At the DFT (r2SCAN) level, Ti3Ir2NiAl3 [P-62m] (+4.5% biaxial strain in the (0001) plane) shows a softest optical mode frequency at q = 0 (negative if unstable) of 83.86 cm^-1.
At the DFT (r2SCAN) level, gamma-TiCu (biaxially strained by -1.2% in the (100) plane) shows a softest optical mode frequency at q = 0 (negative if unstable) of 179.9 cm^-1.
At the PET-OMat-S (machine-learned potential) level, CdPt5P [P4/mmm, tetragonal] (constrained to the MgPt5P lattice) shows a softest optical mode frequency at q = 0 (negative if unstable) of 54.10 cm^-1.
According to MACE-MPA-0 (machine-learned potential), MgSeO4 [I-4, tetragonal] has a softest optical mode frequency at q = 0 (negative if unstable) of 84.93 cm^-1.